r2SCAN+rVV10 predicts that BaCuAl in P4/nmm has a reflectance (450 nm) of 49 %, a reflectance (550 nm) of 51 %, a reflectance (633 nm) of 62 % and a reflectance (650 nm) of 64 %.
DFT-r2SCAN gives LaNiAsO in P4/nmm a reflectance (450 nm) of 31 %, a reflectance (550 nm) of 31 %, a reflectance (633 nm) of 30 % and a reflectance (650 nm) of 31 %.
DFT-r2SCAN gives La2Pd6Au in P-3m1 a reflectance (450 nm) of 49 %, a reflectance (550 nm) of 51 %, a reflectance (633 nm) of 56 % and a reflectance (650 nm) of 56 %.
DFT-r2SCAN gives Ti3Rh in Immm a reflectance (450 nm) of 51 %, a reflectance (550 nm) of 58 %, a reflectance (633 nm) of 63 % and a reflectance (650 nm) of 63 %.
DFT-r2SCAN gives Ba4SrAg5 in P4/mmm a reflectance (450 nm) of 50 %, a reflectance (550 nm) of 37 %, a reflectance (633 nm) of 27 % and a reflectance (650 nm) of 26 %.
DFT-r2SCAN gives Sc6CoBi2 in P-62m a reflectance (450 nm) of 43 %, a reflectance (550 nm) of 43 %, a reflectance (633 nm) of 47 % and a reflectance (650 nm) of 47 %.
r2SCAN+rVV10 gives Th2RuSe in R-3m a reflectance (450 nm) of 39 %, a reflectance (550 nm) of 45 %, a reflectance (633 nm) of 47 % and a reflectance (650 nm) of 47 %.
DFT-r2SCAN predicts that Zr2Ni6Al in P-3m1 has a reflectance (450 nm) of 56 %, a reflectance (550 nm) of 60 %, a reflectance (633 nm) of 60 % and a reflectance (650 nm) of 61 %.
DFT-r2SCAN predicts that Zr2Zn in Cmcm has a reflectance (450 nm) of 55 %, a reflectance (550 nm) of 54 %, a reflectance (633 nm) of 58 % and a reflectance (650 nm) of 59 %.
DFT-r2SCAN predicts that Zr6ZnBi in Pm-3 has a reflectance (450 nm) of 53 %, a reflectance (550 nm) of 60 %, a reflectance (633 nm) of 62 % and a reflectance (650 nm) of 62 %.
r2SCAN+rVV10 gives Ag5Te3 in I4/mcm a reflectance (450 nm) of 43 %, a reflectance (550 nm) of 43 %, a reflectance (633 nm) of 41 % and a reflectance (650 nm) of 41 %.
DFT-r2SCAN gives Ag2Au6In in C2/m a reflectance (450 nm) of 51 %, a reflectance (550 nm) of 74 %, a reflectance (633 nm) of 86 % and a reflectance (650 nm) of 88 %.
DFT-r2SCAN gives Ba2Pd2Ga in Immm a reflectance (450 nm) of 41 %, a reflectance (550 nm) of 50 %, a reflectance (633 nm) of 54 % and a reflectance (650 nm) of 54 %.
r2SCAN+rVV10 predicts that BaIrGeBi in P4/nmm has a reflectance (450 nm) of 42 %, a reflectance (550 nm) of 49 %, a reflectance (633 nm) of 57 % and a reflectance (650 nm) of 58 %.
DFT-r2SCAN gives YCu8Zn3 in P3m1 a reflectance (450 nm) of 59 %, a reflectance (550 nm) of 64 %, a reflectance (633 nm) of 70 % and a reflectance (650 nm) of 72 %.
DFT-r2SCAN gives Ba2RhPt in Amm2 a reflectance (450 nm) of 45 %, a reflectance (550 nm) of 41 %, a reflectance (633 nm) of 43 % and a reflectance (650 nm) of 44 %.
DFT-r2SCAN gives NbRuSi in Ima2 a reflectance (450 nm) of 54 %, a reflectance (550 nm) of 57 %, a reflectance (633 nm) of 57 % and a reflectance (650 nm) of 56 %.
DFT-r2SCAN predicts that V3Mo3Al2 in R32 has a reflectance (450 nm) of 58 %, a reflectance (550 nm) of 59 %, a reflectance (633 nm) of 59 % and a reflectance (650 nm) of 59 %.
DFT-r2SCAN predicts that ErNb6Sn5 in R-3m has a reflectance (450 nm) of 48 %, a reflectance (550 nm) of 49 %, a reflectance (633 nm) of 51 % and a reflectance (650 nm) of 51 %.
DFT-r2SCAN gives Cu2Au2In in C2/m a reflectance (450 nm) of 59 %, a reflectance (550 nm) of 61 %, a reflectance (633 nm) of 72 % and a reflectance (650 nm) of 74 %.
DFT-r2SCAN gives La3Pd4Ga7 in C2/m a reflectance (450 nm) of 55 %, a reflectance (550 nm) of 62 %, a reflectance (633 nm) of 65 % and a reflectance (650 nm) of 65 %.
DFT-r2SCAN gives LaNiRu in Imma a reflectance (450 nm) of 54 %, a reflectance (550 nm) of 57 %, a reflectance (633 nm) of 59 % and a reflectance (650 nm) of 60 %.
DFT-r2SCAN gives Sr3LaAg4 in P4/mmm a reflectance (450 nm) of 45 %, a reflectance (550 nm) of 45 %, a reflectance (633 nm) of 43 % and a reflectance (650 nm) of 44 %.
DFT-r2SCAN gives ZrCuP in P4/nmm a reflectance (450 nm) of 46 %, a reflectance (550 nm) of 49 %, a reflectance (633 nm) of 51 % and a reflectance (650 nm) of 51 %.
DFT-r2SCAN gives ZrCu2Ga3 in Cmmm a reflectance (450 nm) of 52 %, a reflectance (550 nm) of 51 %, a reflectance (633 nm) of 50 % and a reflectance (650 nm) of 49 %.
DFT-r2SCAN gives PdAuSe4 in C2/m a reflectance (450 nm) of 69 %, a reflectance (550 nm) of 72 %, a reflectance (633 nm) of 72 % and a reflectance (650 nm) of 72 %.
DFT-r2SCAN gives CaAu2Al2 in I4/mmm a reflectance (450 nm) of 59 %, a reflectance (550 nm) of 59 %, a reflectance (633 nm) of 74 % and a reflectance (650 nm) of 75 %.
DFT-r2SCAN gives ZrNiAuAl in P63mc a reflectance (450 nm) of 52 %, a reflectance (550 nm) of 48 %, a reflectance (633 nm) of 44 % and a reflectance (650 nm) of 43 %.
DFT-r2SCAN gives ScZnGa4 in Immm a reflectance (450 nm) of 71 %, a reflectance (550 nm) of 69 %, a reflectance (633 nm) of 67 % and a reflectance (650 nm) of 68 %.
DFT-r2SCAN gives Sr2Cu12Zn5 in R-3m a reflectance (450 nm) of 63 %, a reflectance (550 nm) of 72 %, a reflectance (633 nm) of 81 % and a reflectance (650 nm) of 82 %.
DFT-r2SCAN gives Ti3NiSi3 in C2/m a reflectance (450 nm) of 48 %, a reflectance (550 nm) of 49 %, a reflectance (633 nm) of 52 % and a reflectance (650 nm) of 52 %.
DFT-r2SCAN gives Ca2MgZnN in P4/mmm a reflectance (450 nm) of 31 %, a reflectance (550 nm) of 25 %, a reflectance (633 nm) of 33 % and a reflectance (650 nm) of 33 %.